Computed values

With derived from HSE06, and from the study of self-trapping (r2SCAN, with the carrier's self-interaction removed), with any spin-orbit correction, we obtain for SrGa2O4 (space group P21) a calculated Eg (incl. any SOC shift) − STH level depth of 2.47 eV.

Calculations on Rb4NaVWO4F8 (space group P21/m) with derived from HSE06, and from the study of self-trapping (r2SCAN+rVV10, with the carrier's self-interaction removed), with any spin-orbit correction yield a calculated Eg (incl. any SOC shift) − STH level depth of 2.09 eV.